Calculated properties

Within HSE06 with spin-orbit coupling, HfBi<sub>2</sub>O<sub>4</sub>S (#14) is found to have a share of Rashba's pattern in the conduction edge's spins in HSE06 of 0.00 %, a valley splitting of the valence edge in HSE06 of 0.000 meV and an excess of the least direct gap over the band gap with spin-orbit coupling in HSE06 of 0.57 eV.